DFT results

We ran HSE06, on r2SCAN+rVV10's cells on Tl2Hf3Se4Br6 in P-3 and found that its change in the HSE06 band gap for 1% of stretch in the plane is 154 meV.